First-principles data

| Formula | Space group | Functional | Result |
|---|---|---|---|
| SrVZnF₆ | P312, no. 149 | HSE06 hybrid DFT | cell volume V 132.0 Å³; number of formula units Z 1; volume per atom 14.67 Å³ |
| NaAlSi | P4/nmm, no. 129 | r2SCAN+rVV10 | cell volume V 121.7 Å³; number of formula units Z 2 |
| Mn₅CH₃ | Cmcm, no. 63 | DFT (PBEsol) | cell volume V (Z = 4) 248.8 Å³; volume per atom 6.910 Å³ |
| Sc₃InY₂N₆ | Pmmm, no. 47 | PET-MAD-S 1.6 (machine-learned potential) | cell volume V 152.8 Å³; number of atoms in the cell 12 |